* CaYSeS (R3m): optB86b-vdW cell volume per atom 23 Å^3/atom